Calculated properties

r²SCAN gives Ga4Ir2RuLa [R-3m] a unit cell volume (hexagonal axes) of 414.7 Å³ and a number of formula units Z of 3.

rev-vdW-DF2 predicts that germanium monosulfide (GeS) [R3m] has a unit cell volume (hexagonal axes, Z = 3) of 122.7 Å³ and a volume per atom of 20.45 Å³.

PET-MAD-S 1.6 (machine-learned potential) gives AuPt2Te3 [P-3m1] a unit cell volume (Z = 2) of 284.6 Å³.

GGA-PBE gives SnGe [F-43m] a unit cell volume of 239.5 Å³ and a number of formula units Z of 4.